- monoclinic Ga2MgSe2Te2 (#5): r2SCAN+rVV10 and r2SCAN stiffness coefficient c11 74.1 GPa, stiffness coefficient c12 31.1 GPa, stiffness coefficient c13 14.3 GPa, stiffness coefficient c22 49.0 GPa, stiffness coefficient c23 30.4 GPa, stiffness coefficient c33 55.4 GPa